Task: estimate the PBEsol result for tin(IV) oxide (C2/m, No. 12).
Answer: conventional cell volume (Z = 6) 231.7 Å³